Computed values

Calculations on ilmenite-type MgSiO3 with r2SCAN+D3(BJ) yield a unit-cell volume (hexagonal axes, Z = 6) of 260.1 Å³. With MACE-MPA-0 (machine-learned potential), we obtain for Ba3P2O2Te6 (space group P-3m1) a cell volume V (Z = 1) of 450.7 Å³. Calculations on CdK2Cl2Br2 (space group No. 139) with WC yield a conventional cell volume of 443.5 Å³ and a number of atoms in the cell of 14. With PBEsol, we obtain for HfAuAl (space group P-6m2) a unit-cell volume of 52.97 Å³, a number of formula units Z of 1 and a volume per atom of 17.66 Å³. With r2SCAN, we obtain for CoPtSi (space group No. 216) a unit cell volume (Z = 4) of 163.4 Å³. With r2SCAN, we obtain for GeSi2 (space group No. 164) a volume of the conventional unit cell (6 atoms) of 125.8 Å³. With r2SCAN+rVV10, we obtain for 1T-NbTe2 a volume of the unit cell (Z = 1) of 81.60 Å³. Calculations on Sn2Na5 (space group No. 166) with r2SCAN yield a cell volume V (hexagonal axes, 21 atoms) of 564.1 Å³ and a volume per atom of 26.86 Å³. With PET-OMAD-S (machine-learned potential), we obtain for In3AsP2 (space group Cmc21) a cell volume V (Z = 4) of 631.5 Å³. Calculations on SnHfO4 (space group No. 113) with r2SCAN yield a cell volume V of 147.6 Å³, a number of atoms in the cell of 12 and a volume per atom of 12.30 Å³. Calculations on Rb2SnAs2 (space group Ibam) with r2SCAN+rVV10 yield a cell volume of 718.2 Å³ and a number of formula units Z of 4. With PBE, we obtain for PbGaRh2Li4 (space group No. 122) a unit cell volume (32 atoms) of 479.4 Å³. With PBEsol, we obtain for CrPAs (space group No. 12) a cell volume of 160.6 Å³ and a number of atoms in the cell of 12. With r2SCAN, we obtain for MnCoCuGe2 (space group P3m1) a unit cell volume (5 atoms) of 70.35 Å³. Calculations on InCdSbTe (space group No. 31) with r2SCAN+rVV10 yield a volume of the conventional unit cell (8 atoms) of 277.2 Å³ and a volume per atom of 34.65 Å³. With PBE0, we obtain for LiHTe (space group No. 40) a cell volume of 280.7 Å³ and a number of atoms in the cell of 12.